DFT results

At the r²SCAN+U level, cubic Mn2Y2O7 (Fd-3m) shows a cell volume of 974.2 Å³ and a number of formula units Z of 8. According to r²SCAN+D3(BJ), monoclinic YLaH2I4 (C2/m) has a volume of the unit cell of 907.7 Å³ and a number of formula units Z of 4. According to r2SCAN, Co3Si (Fm-3m) has a cell volume (Z = 4) of 170.2 Å³ and a volume per atom of 10.64 Å³. At the MEAM (force field) level, cubic FeMn3 (Pm-3m) shows a conventional cell volume (Z = 1) of 49.12 Å³. At the r²SCAN+rVV10 level, RbLaMgTe3 (Cmcm) shows a cell volume of 907.7 Å³, a number of formula units Z of 4 and a volume per atom of 37.82 Å³. At the r²SCAN+D4 level, K2HgSe2 (C2/m) shows a volume of the conventional unit cell (10 atoms) of 364.7 Å³. According to r2SCAN, SrHf(BO3)2 (R-3) has a cell volume (hexagonal axes, Z = 3) of 364.2 Å³ and a volume per atom of 12.14 Å³. According to r2SCAN, orthorhombic InZrMg (Amm2) has a unit cell volume of 261.4 Å³, a number of atoms in the cell of 12 and a volume per atom of 21.78 Å³. According to r2SCAN, trigonal SnGe5 (P3m1) has a unit-cell volume (6 atoms) of 149.1 Å³. At the SG4 level, K2NiF4-type rubidium tetrafluorozincate shows a conventional cell volume (Z = 2) of 237.9 Å³. At the r2SCAN level, orthorhombic Pd5Mn4Mg (Pmmm) shows a conventional cell volume (Z = 1) of 149.3 Å³. According to MACE-MPA-0 (machine-learned potential), tetragonal ZnAg4Ca5 (P4/mmm) has a conventional cell volume of 257.0 Å³ and a number of atoms in the cell of 10. At the LDA level, GaSc5N6 (P-3m1) shows a unit cell volume of 126.7 Å³ and a number of atoms in the cell of 12. According to PET-OMAD-S (machine-learned potential), hexagonal In2Ag (P6_3/mmc) has a unit cell volume (Z = 2) of 130.9 Å³. According to r²SCAN+rVV10, orthorhombic C6H8CdN10O2 (Fdd2) has a conventional cell volume of 2290 Å³, a number of atoms in the cell of 216 and a volume per atom of 10.60 Å³. At the r²SCAN+rVV10 level, trigonal PtHfS3Te (P3m1) shows a unit-cell volume of 138.6 Å³ and a number of atoms in the cell of 6. According to PBE+D3(BJ), hexagonal MoTaP2Cl2 (P-6m2) has a unit-cell volume (Z = 1) of 103.9 Å³. According to r2SCAN, orthorhombic AlTiAs (Fdd2) has a volume of the conventional unit cell of 376.8 Å³ and a number of atoms in the cell of 24. At the PBEsol level, rock-salt LaS (Fm-3m) shows a unit cell volume (Z = 4) of 195.4 Å³ and a volume per atom of 24.43 Å³. At the r²SCAN+U+rVV10 level, CsSrCrCl6 (P312) shows a unit cell volume of 305.5 Å³ and a number of atoms in the cell of 9. According to PBEsol, monoclinic Zn2Rb3KSe4 (Cm) has a conventional cell volume of 615.3 Å³ and a number of atoms in the cell of 20. At the r²SCAN+SOC level, orthorhombic Cs2GeP2 (Ibam) shows a conventional cell volume of 693.2 Å³ and a number of atoms in the cell of 20. At the LAK level, rhombohedral InSbO3 (R3m) shows a unit cell volume (hexagonal axes, Z = 3) of 243.3 Å³. According to r2SCAN, tetragonal In3CuMg4 (P4/mmm) has a unit-cell volume of 166.3 Å³, a number of formula units Z of 1 and a volume per atom of 20.79 Å³.